When AgHg$_2$InTe$_3$Se (space group No. 8) is calculated with LC-ωPBE, the mixing energy relative to AgHg$_2$InSe$_4$ and AgHg$_2$InTe$_4$ in the I$\bar{4}$2m structure is 7.135 meV per atom.